Calculated properties

| formula | symmetry | system | theory | result |
|---|---|---|---|---|
| AgCuIn2Te4 | I-4 | temperature: 300 | Boltzmann equation in PET-MAD, on a structure that the potential relaxed and DFT didn't | ratio of coherences' conductivity κ_C to total lattice thermal conductivity at room temperature (Boltzmann equation, machine-learned force field) 2.26 %; fractional four-phonon scattering rate Γ_4/Γ_tot of heat-carrying phonons at room temperature from the Boltzmann transport equation (BTE) using an ML interatomic potential 18.8 %; phonon mean free path at which the normalized cumulative κ_L reaches 0.5 (BTE with an MLFF, T = 300 K) 116.5 nm; lattice thermal conductivity κ_a at room temperature (Boltzmann transport, ML potential) 3.56 W m⁻¹ K⁻¹; lattice thermal conductivity along the b axis at room temperature from the Boltzmann transport equation with a machine-learning potential 3.56 W m⁻¹ K⁻¹; lattice thermal conductivity along the c axis at room temperature (BTE, MLIP) 3.42 W m⁻¹ K⁻¹ |
| orthorhombic LiCoFeO4 | Imma | - | r2SCAN+U | E_hull 56 meV atom⁻¹; theoretical density 4.81 g/cm3 |